Calculated properties

HSE gives I$_{4}$NaSb (#12) a calculated band gap of 2.02 eV.